DFT results

Na2ZnSnCl6 [R3, rhombohedral], lattice fixed to that of Na2CdSnCl6 / evGW0@r²SCAN / computed electronic band gap: 4.86 eV
CuHgZnAlTe4 [I-4, tetragonal], (110) slab / r²SCAN+rVV10 (remark: may be polar) / γ_surf: 0.49 J/m2
Si3H10Cl2N2O4 [P-1] / DFT (LDA) / electron effective mass: 1.43 m0
Cu(100) (Fm-3m)/La2Sn2O7(100) (Fd-3m) interface / r²SCAN+rVV10 / minimum distance across the interface d_min: 1.95 Å
A15 V3Au [Pm-3n] / DFT-r2SCAN (remark: In frozen waves, with the same functional and other k-points, the mode nearest to the one at 182 cm⁻¹ lies at 195, so that frequency is doubtful) / dω/dP of the highest-frequency phonon: 2.6 cm-1/GPa / Grüneisen parameter γ_i of the highest-wavenumber mode: 1.48 / minimum mode Grüneisen parameter for frequencies at or above 50 cm-1: 1.3 / bulk modulus (K): 159 GPa
GaTaO4 [Pnc2, orthorhombic] / DFT-r2SCAN / index of refraction for a-polarized light: 2.178 / refractive index for light polarized along the b axis: 2.212 / refractive index for polarisation parallel to the c-axis: 2.116
Hf0.56Si0.39Y0.05O1.97 glass / r²SCAN+rVV10 (remark: a learned potential made the glass) / density ρ: 6.476 g/cm3 / modulus of elasticity: 112.157 GPa / mean coordination of the cations: 5.381 / mean nearest-neighbour bond distance: 1.983 Å / energy of formation: -3.400 eV per atom
Ba3Bi4O9 [R32, rhombohedral] / MACE-MPA-0 (machine-learned potential) / lowest zone-center optical phonon frequency (negative if imaginary): 40.76 cm-1
Sr3CaSi8 [R32, rhombohedral] / DFT-r2SCAN / 4d-projected local density of states at the Fermi level per eV per strontium atom: 0.11 / 3d-projected local density of states at the Fermi level per eV per calcium atom: 0.084 / 3p-projected local density of states at the Fermi level per eV per silicon atom: 0.092
Sr2AuSb2 [C2/m, monoclinic] / r²SCAN+rVV10 / shortest Au–Sb distance: 2.69 Å / shortest Sr–Sb distance: 3.30 Å
Y2TeSe2 [Immm, orthorhombic], F at the Se position (F_Se), under the most favorable growth conditions for the defect / r²SCAN+rVV10 with HSE06 band edges / formation energy (E_F = E_g/2): 0.78 eV
Co3Si [P6_3/mmc, hexagonal], +3% (10-10) biaxial strain / GFN1-xTB (tight binding) / lowest zone-center optical phonon frequency (negative if imaginary): 91.52 cm-1
Co3Ga2Al2 [R-3m, rhombohedral] / DFT-r2SCAN / (ρλ)_max (worst transport axis): 29.6 ×10⁻¹⁶ Ω m²
Li3Pb2PaS6 [C2/m] / DFT-HSE06 / computed electronic band gap: 2.35 eV
Ta(100)–monolayer ZrS2 interface / r²SCAN+rVV10 with HSE06 band edges (remark: the sheet didn't stay whole; this method failed a lab check: a barrier's change between two contacts, against spectra) / electron Schottky barrier: 0.643 eV / hole Schottky barrier: 1.34 eV
Fe2PdAl3 [C2/m] / DFT-r2SCAN / maximum magnetic moment on an individual atom: 2.21 μ_B / saturation magnetisation μ_0M_s: 0.00 T / absolute DOS spin polarization at E_F: 0.00 %
C14H6Cl2CuN2O8 [P-1, triclinic] / r²SCAN+rVV10 / compression modulus: 15 GPa
TiNb2V [P4/mmm] / DFT-r2SCAN / compression modulus: 135 GPa
In2Ga2Se3S [Pm, monoclinic] / DFT-r2SCAN (remark: doubtful) / static k value: 14.2
CaAg10Al2 [Fmmm, orthorhombic] / phonons alone in r²SCAN, at 300 K / electron λ_mfp(300 K): 14.8 nm / phonon-limited electrical resistivity at room temperature (r2SCAN, including any spin-orbit correction): 10.61 μΩ·cm
Ge0.5Si0.06Sb0.14S0.3 glass / r²SCAN+rVV10 (remark: a learned potential made the glass; this method failed its lab check; its conductivities tend to be low) / vibrational thermal conductivity at 600 K in the Allen–Feldman model: 0.232 W/m·K
GaAs(110) (F-43m) with a CaSe(100) (Fm-3m) overlayer / r²SCAN+rVV10 with HSE06 band edges / valence band lineup (CaSe measured from GaAs): -0.00249 eV / conduction band lineup (CaSe measured from GaAs): 1.54 eV
BeAs2 [P21/c], at 5 GPa / SevenNet-0+D3(BJ) (machine-learned potential) (remark: doubtful: it relaxed to a cell whose proportions differ from the given one's by over 8%) / average volume per atom: 17.1 Å3/atom
Cs2RbCo(CN)6 [P2_1/c, monoclinic], (010) slab, terminated by N (out of CN2), with CN (out of CN2), C, Cs, N, C, RbCo, C, N, Cs, C, CN2, CN2 and C beneath, from the bulk band edges / DFT-r2SCAN / surface electron affinity χ: 2.69 eV